First-principles data

Crystal; Space group; Functional; Hyperbolic window width [eV]; Average interband ε₂ between 800 and 2500 nm
orthorhombic intermetallic Y2Pd3Ga5; Ibam; r2SCAN meta-GGA; 0.00; 44
hexagonal intermetallic Ba2In6Ga3; P-62m; r2SCAN meta-GGA; 0.00; 43
orthorhombic zirconium nickel nitride Zr3NiN; Cmcm; r2SCAN meta-GGA; 0.00; 33
trigonal intermetallic PdAg6Zn10; P-31m; r2SCAN meta-GGA; 0.00; 50
rhombohedral intermetallic LaPd4Zn2Al; R-3m; r2SCAN meta-GGA; 0.00; 45
orthorhombic lanthanum copper silicide La2Cu5Si3; Ibam; r2SCAN meta-GGA; 0.00; 36
hexagonal dizirconium silicide; P-62m; r2SCAN meta-GGA; 0.00; 30
monoclinic strontium gold germanide SrAu3Ge2; C2/m; r2SCAN meta-GGA; 0.00; 31
LaMg2Pd4Zn; R-3m; r2SCAN meta-GGA; 0.00; 46
tetragonal barium platinum copper silicide Ba2Pt3CuSi4; P-4m2; r2SCAN meta-GGA; 0.00; 33
orthorhombic intermetallic MgHf6Rh5; Immm; r2SCAN meta-GGA; 0.00; 50
orthorhombic YbSeO4; Cmcm; r2SCAN meta-GGA; 0.05; 5.0
tetragonal intermetallic Y2Ni3RuGa4; P-4m2; r2SCAN meta-GGA; 0.00; 40
trigonal calcium aluminum silicide CaAlSi2; P-3m1; r2SCAN meta-GGA; 0.21; 6.3
orthorhombic strontium palladium phosphide SrPd5P3; Cmcm; r2SCAN meta-GGA; 0.00; 36
tetragonal intermetallic Y2Au2Sn; P4/mbm; r2SCAN meta-GGA; 0.00; 35
orthorhombic intermetallic CaYZn3; Cmcm; r2SCAN meta-GGA; 0.00; 34
hexagonal calcium platinum antimonide CaPtSb; P-6m2; r2SCAN meta-GGA; 0.02; 9.7
BaY2Si6; P6/mmm; r2SCAN meta-GGA; 0.00; 52
tetragonal yttrium nickel silicide YNi2Si2; I4/mmm; r2SCAN meta-GGA; 0.00; 27
tetragonal intermetallic Y4RhAu3; P4/mmm; r2SCAN meta-GGA; 0.00; 25
triclinic intermetallic Pd2CuZn8; P-1; r2SCAN meta-GGA; 0.00; 33
monoclinic scandium nickel silicide Sc2Ni2Si; C2/c; r2SCAN meta-GGA; 0.00; 40
orthorhombic intermetallic Sr5CaAg6; Immm; r2SCAN meta-GGA; 0.00; 3.8